Calculated properties

r²SCAN+rVV10 gives CuBSe2(110) (I-42d) covered by NbAs(001) (I4_1md) a shortest interatomic distance across the interface of 2.32 angstrom.
r²SCAN predicts that Li2Ca7TlN2 (Cmmm) has a number of interstitial electrons per formula unit of 3.56.
r²SCAN+rVV10 predicts that Ba3WN3 (P63/m) has a N-site V_zz of 4.56 ×10²¹ V/m², an EFG asymmetry parameter η at the N site of 0.87, a magnitude of the N quadrupole coupling constant of 2.25 MHz and a highest N NQR frequency of 2.18 MHz.
r²SCAN+SOC predicts that holes in CoTaTe2 (P3m1) (remark: The undoped crystal's own electrons and holes change the coefficient by 10 μV/K or more up to 10¹⁹ per cm³ at 600 K and up to 10²⁰ at 900 K, and the second set's often at heavier doping and lower temperature too. Those values hang on the gap, and on giving electrons and holes the same relaxation time. r2SCAN usually makes a gap too narrow. HSE06 gives these bands a gap of 0.70 eV) has a Seebeck coefficient S at T = 600 K and doping concentration 1e+18 cm⁻³ of 51 uV/K, a Seebeck coefficient S at T = 600 K and doping concentration 1e+19 cm⁻³ of 301 uV/K, a Seebeck coefficient S at T = 600 K and doping concentration 1e+20 cm⁻³ of 249 uV/K and a Seebeck coefficient S at T = 600 K and doping concentration 1e+21 cm⁻³ of 86 uV/K.
r²SCAN+rVV10 predicts that KLaSi(CN2)4 (P21212) has a bulk modulus B_0 of 47 GPa.
HSE06 gives Ba6BiB3S12 (P2_1/c) (at the r2SCAN+rVV10 geometry) a computed VBM–CBM gap of 3.47 eV.
HSE06 gives MgV2O2(BO3) (Pbam) a computed E_g (direct) of 1.30 eV.
r²SCAN+rVV10 predicts that LaICl2 (P2_1/m) has a hole band mass in a direction inclined at 4° to [100] of 0.94 mₑ, a b-axis hole effective mass of 3.3 mₑ and a m_h* (4° from c*) of 19 mₑ.
r²SCAN gives barite-type CaSO4 (Pnma) a computed VBM–CBM gap of 6.97 eV.
r²SCAN+rVV10 gives La4O4Se3(110) (Amm2) covered by TmTl(110) (Pm-3m) (remark: this method failed a lab check: work of separation) an ideal work of separation of 2.22 J/m2.
r²SCAN predicts that Zr2Ti5Co2Ni (P4/mbm) has a N_4d(E_F) of Zr in states/(eV·Zr atom) of 1.00, a N_3d(E_F) of Ti in states/(eV·Ti atom) of 0.91, a N_3d(E_F) of Co in states/(eV·Co atom) of 0.34 and a N_3d(E_F) of Ni in states/(eV·Ni atom) of 0.57.
r²SCAN gives K4Cd4As2BiSb (I4mm) (biaxial ε_∥ = -3.6%, (110) plane) a computed VBM–CBM gap of 0.20 eV.
HSE06 gives P_i diffusion in ordered zinc-blende SiGe (charge state -1) a migration barrier for 3D percolation of 0.71 eV.
r²SCAN gives ScRhSe (F-43m) a volume per atom of 18.5 Å^3/atom.
PBEsol gives Ba2PtNiSb2 (P-6m2) a volume per atom of 28.1 Å^3/atom.
r²SCAN+SOC predicts that C14H17IO3 (P-1) has an energy separation of the spin-split valence bands of 0.00 meV, a coefficient α of the SOC-induced valence-band spin splitting of 0.00 eV Å, a conduction-band spin splitting of 0.00 meV and a spin-splitting parameter α of the conduction band of 0.00 eV Å.
rev-vdW-DF2 gives gallium antimonide-I a v_t (polycrystal) of 2.291 km s⁻¹ and a θ_D from elastic constants of 243.0 K. In experiments on GaSb (F-43m), the transverse speed of sound is 2.52 km/s and the Debye temperature is 269 K (zincblende, calorimetric, low-temperature limit).
r²SCAN+rVV10 predicts that In6SnBr8 (R-3) has a computed E_g (direct) of 2.45 eV and a computed band gap in the presence of spin-orbit coupling of 2.38 eV.
CAM-B3LYP predicts that CaAl2As2 (R-3m) has a computed min. direct gap of 4.123 eV.
HSEsol, of the electrons alone, at long wavelengths gives Ge15Si3Se28S8 (P222) a refractive index of 1.893 and a double refraction of 0.577.
r²SCAN gives Sc2Fe2CP2 (C2/m) a computed VBM–CBM gap of 0.00 eV.
r²SCAN predicts that Y2Ru2Al (Immm) has a vibrational Helmholtz energy A_vib at 50 K of 27 meV atom⁻¹, a vibrational Helmholtz energy A_vib at 100 K of 22 meV atom⁻¹, a vibrational Helmholtz energy A_vib at 200 K of 1 meV atom⁻¹, a vibrational Helmholtz energy A_vib at 298 K of -32 meV atom⁻¹, a vibrational Helmholtz energy A_vib at 600 K of -176 meV atom⁻¹ and a vibrational Helmholtz energy A_vib at 1000 K of -427 meV atom⁻¹.
r²SCAN gives Ba3Bi2F12 (P1) a Ba 5p orbital occupancy per atom of 5.9, a band center ε_5p − E_VBM of occupied Ba states of -8.74 eV, a Bi 6s orbital occupancy per atom of 1.8, a band center ε_6s − E_VBM of occupied Bi states of -6.63 eV, a Bi 6p orbital occupancy per atom of 1.0 and a band center ε_6p − E_VBM of occupied Bi states of -3.11 eV.
r²SCAN predicts that CrRhSbO6 (P4_2nm) has a Curie temp. of 227 K, a T_MFA of 315 K, an asymptotic Curie temperature of -59 K, a magnon band width of 290 meV, a magnon stiffness of 431 meV Å² and an exchange stiffness coefficient of 3.6 pJ/m.